DFT results

formula; space group; functional; remark; result
Al4PSbAs2; Cm; PBE+D3; -; unit cell volume (16 atoms) 382.8 Å³
TaReSe3Te; P3m1; rev-vdW-DF2; -; "unit cell volume 134.7 Å³; number of formula units Z 1"
SiO2; I4/mmm; rigid-ion Morse (force field); -; "unit cell volume 423.6 Å³; number of formula units Z 8; volume per atom 17.65 Å³"
CaGdAgF6; P-6; r²SCAN; -; "unit cell volume (Z = 1) 115.8 Å³; volume per atom 12.87 Å³"
NiCu; Cmmm; PBEsol; -; "unit cell volume (4 atoms) 43.41 Å³; volume per atom 10.85 Å³"
Zn3Si2As6H4; I212121; r2SCANh; -; "unit cell volume 1114 Å³; number of atoms in the cell 60; volume per atom 18.56 Å³"
B1 indium monoselenide; -; PBE+D3(BJ); -; unit cell volume (8 atoms) 198.2 Å³
Sc4OsCl4; C2/c; r²SCAN; -; unit cell volume (Z = 4) 789.8 Å³
LaCo2Ga; R-3m; PBEsol; -; "unit cell volume (hexagonal axes) 213.4 Å³; number of atoms in the cell 12; volume per atom 17.78 Å³"
Au3In; Fm-3m; PET-OMat-S (machine-learned potential); -; "unit cell volume (Z = 4) 302.5 Å³; volume per atom 18.91 Å³"
SiGe; P-3m1; PBE; -; "unit cell volume 88.13 Å³; number of formula units Z 2"
Na6PBi; P-6m2; WC; -; "unit cell volume 218.6 Å³; number of formula units Z 1"
In2AlBi3; P3m1; MACE-MPA-0 (machine-learned potential); -; "unit cell volume 223.5 Å³; number of atoms in the cell 6; volume per atom 37.25 Å³"
ordered ZnS0.5Se0.5; P-4m2; r²SCAN; -; "unit cell volume 168.8 Å³; number of atoms in the cell 8"
ScRhCoCd; Imm2; HSE12s; doubtful; "unit cell volume (8 atoms) 133.9 Å³; volume per atom 16.73 Å³"
Cu2ClI; P3m1; SevenNet-0 (machine-learned potential); -; "unit cell volume 94.83 Å³; number of formula units Z 1"